{"formula": "MnPd14Te", "sg": "Amm2", "xc": "DFT-r2SCAN", "unit-cell volume (Z = 2) [Å³]": 490.9}